Calculations on CaFe2B2 in No. 139 with DFT-PBEsol yield a unit cell volume (Z = 2) of 126.1 Å³.